Calculated properties

With r2SCAN meta-GGA, we obtain for Mo5As2P4 in R3m a cell volume (hexagonal axes, 33 atoms) of 515.1 Å³ and a volume per atom of 15.61 Å³. Calculations on perovskite KZnF3 in Pm-3m with AM05 yield a cell volume (Z = 1) of 67.75 Å³. With r2SCAN+rVV10, we obtain for CsPdPS4 in I4/mcm a volume of the unit cell of 885.4 Å³ and a number of atoms in the cell of 28. With r2SCAN meta-GGA, we obtain for MgIrZn2 in I-4m2 a cell volume of 115.3 Å³ and a number of atoms in the cell of 8. With EAM (force field), we obtain for L1₁-ordered PtCu a volume of the conventional unit cell (hexagonal axes) of 76.86 Å³ and a number of formula units Z of 3. With r2SCAN meta-GGA, we obtain for Ti4WRu3 in P4/mmm a cell volume V of 118.3 Å³ and a number of atoms in the cell of 8. Calculations on PbF2 in Fm-3m with r2SCAN-L yield a conventional cell volume of 209.5 Å³ and a number of formula units Z of 4. With r2SCAN+U, we obtain for NiPtCl6 in R-3 a unit cell volume (hexagonal axes) of 498.7 Å³ and a number of formula units Z of 3. Calculations on LiErSe2 in R-3m with MACE-MPA-0 (machine-learned potential) yield a volume of the conventional unit cell (hexagonal axes) of 275.9 Å³ and a number of atoms in the cell of 12. With r2SCAN meta-GGA, we obtain for LiSrCu2P2 in P-3m1 a volume of the unit cell (Z = 1) of 98.70 Å³ and a volume per atom of 16.45 Å³. Calculations on InGa5Sb3As3 in P3m1 with DFT (PBEsol) yield a conventional cell volume of 318.2 Å³ and a number of formula units Z of 1. Calculations on PbHfO3 in R-3 with r2SCAN meta-GGA yield a volume of the conventional unit cell (hexagonal axes) of 522.8 Å³, a number of atoms in the cell of 30 and a volume per atom of 17.43 Å³. Calculations on C18H10Br2N2O4 in P21/c with r2SCAN+rVV10 yield a unit-cell volume of 805.7 Å³ and a number of atoms in the cell of 72. With optPBE-vdW, we obtain for AgNiCu2 in Pmm2 a cell volume of 53.31 Å³ and a number of formula units Z of 1. With r2SCAN meta-GGA, we obtain for AlCr2VS6 in R3 a unit cell volume (hexagonal axes) of 517.8 Å³, a number of formula units Z of 3 and a volume per atom of 17.26 Å³. With PET-OMAD-S (machine-learned potential), we obtain for ordered Ta0.5Nb0.5P in Imm2 a unit-cell volume (8 atoms) of 124.1 Å³. Calculations on Rb3AlF6 in I4/mmm with r2SCAN meta-GGA yield a volume of the unit cell of 360.0 Å³ and a number of formula units Z of 2. Calculations on Au3TaSe4 in P-43m with r2SCAN meta-GGA (remark: doubtful: two programs disagree under PBEsol) yield a unit cell volume of 224.6 Å³ and a number of atoms in the cell of 8. With r2SCAN meta-GGA, we obtain for Ga2GeTe in I-42d a unit cell volume of 424.2 Å³, a number of formula units Z of 4 and a volume per atom of 26.51 Å³. Calculations on TiRh2Al3 in P4/mmm with r2SCAN meta-GGA yield a cell volume V (6 atoms) of 85.14 Å³. With DFT (PBEsol), we obtain for Ti2MoRu9 in P-3m1 a unit cell volume (Z = 1) of 165.5 Å³. With DFT (PBEsol), we obtain for Hf3Co2Ir2Si5 in Pmm2 a unit cell volume (Z = 1) of 191.8 Å³. With r2SCAN+U, we obtain for VSbO2Br in P21/m a unit cell volume of 178.5 Å³ and a number of formula units Z of 2. With DFT-LDA, we obtain for PdH in Fm-3m a unit cell volume (Z = 4) of 65.92 Å³ and a volume per atom of 8.240 Å³. Calculations on SnSi3Ge4 in Amm2 with DFT (PBE) yield a cell volume V (16 atoms) of 382.2 Å³. With SevenNet-0 (machine-learned potential), we obtain for Sc3CoZn2 in P4/mmm a unit cell volume (6 atoms) of 105.1 Å³. Calculations on SrO2 in I4/mmm with MACE-MPA-0 (machine-learned potential) yield a unit cell volume of 88.53 Å³, a number of atoms in the cell of 6 and a volume per atom of 14.76 Å³. Calculations on LuSbO4 in I41/a with HSE06 hybrid DFT yield a cell volume V (Z = 4) of 291.1 Å³. With r2SCAN meta-GGA, we obtain for GdThAsO2 in Cmce a cell volume of 741.6 Å³, a number of formula units Z of 8 and a volume per atom of 18.54 Å³. With DFT (PBEsol), we obtain for Mg4Sn4TeSSe6 in Cm a volume of the unit cell of 869.6 Å³, a number of formula units Z of 2 and a volume per atom of 27.17 Å³. Calculations on CrMo4 in R-3m with PET-OMat-S (machine-learned potential) yield a unit cell volume (hexagonal axes, Z = 3) of 224.9 Å³. Calculations on wurtzite GaAs in P63mc with PET-OMAD-S+D3(BJ) (machine-learned potential) yield a unit-cell volume (4 atoms) of 87.92 Å³.